First-principles data

[r2SCAN] K3O(NO2) in I4cm: volume of the unit cell = 531.2 Å³, number of formula units Z = 4, volume per atom = 18.97 Å³
[PBEsol] ordered ZnSn0.5Ge0.5O3 in No. 146: volume of the unit cell (hexagonal axes, 30 atoms) = 312.2 Å³, volume per atom = 10.41 Å³
[r2SCAN+rVV10] CsLiSiP2 in No. 119: volume of the unit cell (10 atoms) = 221.1 Å³
[r2SCAN] spinel cobalt(II) chromite: volume of the unit cell (Z = 8) = 575.1 Å³
[r2SCAN] LiTi2C in No. 166: volume of the unit cell (hexagonal axes) = 183.9 Å³, number of atoms in the cell = 12
[r2SCAN+rVV10] Cs2As4O7 in Pmma: volume of the unit cell (26 atoms) = 597.2 Å³
[SCAN+rVV10] AsO2 (arsenic dioxide) in No. 229: volume of the unit cell = 404.3 Å³, number of formula units Z = 12
[PBE] LuCu2InO4 in No. 164 (remark: doubtful): volume of the unit cell = 116.7 Å³, number of atoms in the cell = 8
[PET-MAD-S 1.6 (machine-learned potential)] InGa4AlAs6 in No. 143: volume of the unit cell (12 atoms) = 284.8 Å³
[r2SCAN] NaAgClBr in No. 160: volume of the unit cell (hexagonal axes, 12 atoms) = 282.4 Å³
[PBEsol] PrInSe2 in No. 38: volume of the unit cell (Z = 2) = 195.7 Å³, volume per atom = 24.47 Å³
[MACE-MPA-0 (machine-learned potential)] Ga4AlBN4Bi2 in No. 8 (remark: doubtful: it relaxed to a cell whose proportions differ from the given one's by over 8%): volume of the unit cell = 413.9 Å³, number of formula units Z = 2, volume per atom = 17.25 Å³
[r2SCAN] Ni2ZnGa in P4/mmm: volume of the unit cell = 47.00 Å³, number of formula units Z = 1
[r2SCAN] BaAl2Ge2 in I4/mmm (remark: doubtful: it relaxed to a cell whose proportions differ from the given one's by over 8%): volume of the unit cell = 237.2 Å³, number of formula units Z = 2
[r2SCAN] Sr2AlSn3 in No. 160: volume of the unit cell (hexagonal axes) = 582.3 Å³, number of atoms in the cell = 18, volume per atom = 32.35 Å³
[r2SCAN] HgZnSe2 in R3m: volume of the unit cell (hexagonal axes) = 312.2 Å³, number of atoms in the cell = 12